DFT results

[r2SCAN+rVV10] monoclinic rubidium germanium trichloride (RbGeCl3) [P21/m, monoclinic] (remark: has imaginary modes): min. phonon freq. (imag. as negative) = -17 1/cm, highest lattice vibrational frequency = 340 1/cm, maximum longitudinal phonon frequency at the Gamma point = 340 1/cm
[DFT-HSE06] monoclinic C4H8N2OS [P21/c, monoclinic]: calculated energy gap = 4.09 eV
[r2SCAN with HSE06 band edges] tetragonal SrGe2P2 [P42mc, tetragonal], Se at the P position, in the growth limit that most favours this defect: E_f(q = +1, EF = E_VBM) = 1.03 eV, E_f(q = 0, EF = E_VBM) = 2.14 eV
[HSE03] tetragonal La2AsTe [P4/mmm, tetragonal], (110) facet, slab thickness = 12.5 Å: calculated energy gap = 0.00 eV
[r2SCAN+rVV10] Mg3Rh2Sb4 [P-3m1]: mean atomic volume = 21.6 Å^3/atom
[DFT (LDA)] PdZnO2 [R-3m] (remark: doubtful: it includes the strain energy of another functional's geometry): formation energy from the elements = -1.14 eV atom⁻¹
[DFT-HSE06] BaRhCoSn2 [P4/nmm] (remark: doubtful): mean density of states in a window of roughly ±0.2 eV centred on EF = 0.486 states/eV per atom
[r2SCAN+rVV10] Bi2Te3(0001) (R-3m) on Bi2O2Te(103) (I4/mmm): separation work = 0.377 J m-2, shortest interatomic distance across the interface = 3.28 angstrom, potential step due to the interface dipole = 0.0824 eV
[MACE-MPA-0 (machine-learned potential)] cubic ScZrRuCu [F-43m, cubic]: longitudinal wave velocity of the polycrystalline aggregate = 5.155 km s⁻¹, transverse wave speed cT in a polycrystalline solid = 2.473 km s⁻¹, Debye temperature derived from elastic moduli = 320.5 K
[DFT-HSE06] Sc2Ru4GaAl [P4/mmm], neutral Ga-on-Al antisite, 32-atom cell: mean density of states in a window of roughly ±0.4 eV centred on EF = 0.731 states/eV per atom
[DFT-PBEsol] Ba3Mg3AsP2H3 [R3]: hole effective mass (harmonic mean over directions) = 0.474 m_e, Voigt–Reuss–Hill shear modulus = 29.17 GPa, modulus of elasticity (Hill average) = 71.09 GPa, C11 = 109.0 GPa, C12 = 44.94 GPa
[r2SCAN+U] sarcopside-type cobaltous phosphate: E_hull = 5 meV atom⁻¹, mass density = 4.18 g/cm3 [expt.: density = 3.8 g/cm³ (monoclinic)]